Q: What does DFT-r2SCAN give for the 193Ir Mössbauer effect in Ca₂Ir₂Al [Immm, No. 71]?
A: The iridium isomer shift referenced to metallic iridium is 1.50 mm/s.

Q: What does OFR2 give for ordered Ba₀.₅Sr₀.₅Mg₂Ag₃ [P6/mmm, No. 191] ((10-10)-plane biaxial strain: +1.5%)?
A: The calculated band-gap energy is 0.00 eV.

Task: estimate the r²SCAN+rVV10 result for C₂₀H₂₅NO₄ [P1, No. 1].
Answer: V_zz(N) -11.0 ×10²¹ V/m², (V_xx − V_yy)/V_zz at the N site 0.11, unsigned quadrupole coupling constant (QCC) of N 5.42 MHz and highest N NQR frequency 4.21 MHz

Q: What does DFT-HSE06 give for ordered In₁.₅Al₀.₅S₃ [I4₁/amd, No. 141]?
A: The calculated band-gap energy is 2.33 eV.

Task: estimate the r²SCAN+rVV10 result for CaI₂ (calcium diiodide) [R-3m, No. 166].
Answer: average volume per atom 40.3 Å3/atom

Q: What does r²SCAN + SOC give for Fe₂CoPd₉ [P4/mmm, No. 123]?
A: The net spin magnetization is 0.82 T.

Task: estimate the DFT-r2SCAN result for an Ag-for-Mo substitution in Cr3Si-type Mo₃Al (1 out of 24).
Answer: unit cell dimension a 4.957 Å, ⟨d_NN⟩ (dopant site, 14-fold coordination) 2.911 Å and relative variation of the volume per atom 0.664 %

Q: What does DFT-r2SCAN give for CsRu₂P₂ [I4/mmm, No. 139]?
A: The incompressibility is 58 GPa.

Task: estimate the DFT-r2SCAN result for the (211) surface plane of YPt₂Si [Pnma, No. 62].
Answer: E_vac − E_F 4.14 eV

Q: What does DFT-r2SCAN give for LaSc₂Zr [Pmmm, No. 47]?
A: The unsigned quadrupole coupling constant (QCC) of Sc is 7.08 MHz, the highest Sc NQR frequency is 1.50 MHz, the V_zz(Zr) is 6.55 ×10²¹ V/m², the (V_xx − V_yy)/V_zz at the Zr site is 0.90, the unsigned quadrupole coupling constant (QCC) of Zr is 27.9 MHz and the highest Zr NQR frequency is 7.49 MHz.

Task: estimate the DFT-r2SCAN result for GdMn4Al8 [I4/mmm].
Answer: Gd 5d orbital occupancy per atom 2.5, centre of gravity of the occupied Gd 5d states with respect to the Fermi energy -2.37 eV, Gd 4f orbital occupancy per atom 7.0, centre of gravity of the occupied Gd 4f states with respect to the Fermi energy -5.06 eV, Mn 3d orbital occupancy per atom 5.8 and centre of gravity of the occupied Mn 3d states with respect to the Fermi energy -2.35 eV

Q: What does DFT-r2SCAN give for Cs₂MoOF₅ [I4mm, No. 107] ((001)-plane biaxial strain: -2.4%) (remark: without LO-TO splitting)?
A: The ω_max(Γ) is 951 cm^-1.

Task: estimate the r²SCAN+rVV10 result for the (100) surface plane of ordered Mg₀.₂₅Hg₀.₇₅Te [P-43m, No. 215] (terminated by half a plane of Hg, with 2 Te beneath).
Answer: surface energy 0.24 J/m2

Q: What does DFT-r2SCAN give for Mn₃NiRh₄ [Pmmm, No. 47]?
A: The ω_p is 4.54 eV, the v_F,rms is 3.47 ×10⁵ m/s, the resistivity–mean free path product (ρλ) is 9.05 ×10⁻¹⁶ Ω m², the smallest intraband plasma frequency is 4.09 eV, the maximum plasma frequency is 4.96 eV and the product of resistivity and electron mean free path along the most favourable axis is 7.88 ×10⁻¹⁶ Ω m².

Task: estimate the optB86b-vdW result for SrPbSeO₆ [P312, No. 149] (in the unit cell of SrPbTeO₆).
Answer: calculated minimum direct band gap 1.102 eV

Task: estimate the DFT-r2SCAN result for La₂AgO₄ [I4/mmm, No. 139].
Answer: orbital-resolved DOS at E_F for Ag 4d (eV⁻¹ per Ag atom) 0.21, orbital-resolved DOS at E_F for La 5d (eV⁻¹ per La atom) 0.003, orbital-resolved DOS at E_F for La 4f (eV⁻¹ per La atom) 0.001 and orbital-resolved DOS at E_F for O 2p (eV⁻¹ per O atom) 0.064